## ordered Sr0.8Ca0.2F2 (I4/m, tetragonal), positive charge carriers (holes)
HSE06 + spin-orbit coupling results
thermopower at 900 K for a doping level of 1e+18 cm⁻³: 944 μV/K
thermopower at 900 K for a doping level of 1e+19 cm⁻³: 746 μV/K
thermopower at 900 K for a doping level of 1e+20 cm⁻³: 548 μV/K
thermopower at 900 K for a doping level of 1e+21 cm⁻³: 351 μV/K